First-principles data

Cs3SF (Pnma) | PBE | net moment: 0.00 μB/formula unit
TeCl (C2/m) | r²SCAN+rVV10 | net moment: 0.00 μB/formula unit